Crystal & Symmetry & Theory & Result \\
\hline
Rb$_2$PuF$_7$ & C2/c, no. 15 & r2SCAN+U & site moments (Pu) 2.74 μB \\
Ta$_2$NbIr & P4$_2$/mmc, no. 131 & r²SCAN & field gradient Vzz (Ta) 11.8 ×10²¹ V/m²; field gradient's asymmetry (Ta) 0.48; quadrupole coupling size (Ta) 907 MHz; highest NQR line (Ta) 190 MHz; field gradient Vzz (Nb) 9.57 ×10²¹ V/m²; field gradient's asymmetry (Nb) 0.00 \\